Computed values

Formula; Space group; System; Functional; Result
HfO2(001) [Pbca]/C(100) [Fd-3m] junction; -; -; r2SCAN+rVV10; "work of separation 2.75 J/m²; shortest distance across 1.45 Å; interface dipole -1.20 eV"
yttrium(II) oxide (YO); No. 194; -; LAK; volume 15 Å³ per atom
Hf2Ru3Ir3; No. 47; -; r2SCAN meta-GGA; "nearest neighbours (Hf–Ir) 2.78 Å; nearest neighbours (Ru–Ir) 2.78 Å; nearest neighbours (Ru–Ru) 2.78 Å"
In2Ga4P3Sb3; No. 156; neutral Ga-on-P antisite defect (next to 3 Ga and 1 In), vs. pure elements, 48 atoms/cell; MACE-MPA-0 (machine-learned potential); defect formation energy 0.7 eV
Ge1−xSnx (x = 0.125)/Si0.21875Ge0.6875Sn0.09375 heterojunction, coherently strained to (001)-oriented Ge0.9Sn0.1; -; -; HSE06 + spin-orbit coupling; "electron barrier from the first layer into the second 0.227 eV; hole barrier from the first layer into the second 0.147 eV; calculated first layer's gap 0.280 eV; calculated second layer's gap 0.655 eV"
LaMnTeO6; C2/c; -; r2SCAN+U; "shear modulus 53.7 GPa; Young's modulus 142 GPa; Poisson ratio 0.33; density 5.66 g/cm³; hydrostatic bulk modulus 133 GPa; universal anisotropy index 0.97"
CsKFe2Br8; No. 2; -; r2SCAN+U+rVV10 shifted to the HSE06 gap; "refractive index at 589 nm (at 33° from b) 1.89; refractive index at 589 nm (at 51° from a) 1.91; refractive index at 589 nm (at 27° from c) 1.93"
C16H13F6N5O; No. 1; -; HSE06 hybrid DFT; calculated band gap 4.9 eV
Lu2SeS2; No. 71; -; r2SCAN+rVV10; "density 6.50 g/cm³; energy above competing phases 4 meV/atom; cohesive energy 5.86 eV/atom"
cesium monouranate (Cs2UO4); No. 139; at 600 kelvin; r2SCAN meta-GGA; "cubic forces at classical thermal displacements percent of harmonic 25; four phonon percent of heat carrying phonons scattering 19; tunnelling percent of conductivity 12"
Pd2PtAg; No. 65; -; r2SCAN meta-GGA; "states at the Fermi level per eV per atom of its element (Pd 4d) 1.20; states at the Fermi level per eV per atom of its element (Pt 5d) 1.31; states at the Fermi level per eV per atom of its element (Ag 4d) 0.069"
Cr3Pt; Pm-3n; at 300 K; r2SCAN meta-GGA; "cubic forces at classical thermal displacements percent of harmonic 14; four phonon percent of heat carrying phonons scattering 5; tunnelling percent of conductivity 2"
LiCd2InSe4; No. 121; -; vdW-DF; hole mass (harmonic mean over directions) 0.353 m_e
amorphous Si64Al31Sc5 oxide; -; -; a learned potential; "density 2.414 g/cm³; number density 71.047 atoms/nm³; mean coordination of the cations 4.135"
P63/mmc LiNbO2(0001) on Pnma SrCaSn(001); -; -; r2SCAN+rVV10; "work of separation 0.90 J/m²; shortest distance across 2.53 Å"
Be7C2N2; No. 227; interstitial H; r2SCAN, against HSE06's band edges; "defect's donor level, below the conduction-band bottom 0.37 eV; defect's acceptor level, above the valence-band top 1.94 eV; defect's deepest level, from the nearer band edge 0.37 eV; formation energy of interstitial H⁺ at the valence-band top 1.09 eV"